{"compound": "K2CuSb", "space_group": "Cmcm", "system": "gap: HSE06, wavelength: 589, thickness: 500", "method": "r2SCAN", "calculated Kane energy at the minimum direct band gap [eV]": 0.30}
{"compound": "BaCuO₂", "space_group": "Cmcm", "method": "r2SCAN+U", "calculated Kane energy at the minimum direct band gap [eV]": 0.00, "calculated absorption onset offset E_onset − Eg [eV]": 0.25, "589 nm birefringence": 1.221, "optical constant n at 589 nm": 2.80}